| Formula | Symmetry | Functional | Result |
|---|---|---|---|
| KBa2Ga2F11 | I4/mmm | r²SCAN | in-plane (ab) hole effective mass 8.6 m_e |
| K$_{2}$PdP$_{2}$S$_{6}$ | No. 62 | r²SCAN+rVV10 | hole effective mass along the b axis 0.68 m_e; m*$_{h}$,a 1.6 m_e; hole effective mass along [001] 5.5 m_e |
| La$_{3}$Al$_{2}$RhO$_{9}$ | No. 164 | r²SCAN | in-plane (ab) hole effective mass 2.9 m_e; hole effective mass along [001] 3.5 m_e |
| KTaF$_{6}$ | No. 132 | r²SCAN | in-plane (ab) hole effective mass 17 m_e; hole effective mass along [001] 8.9 m_e |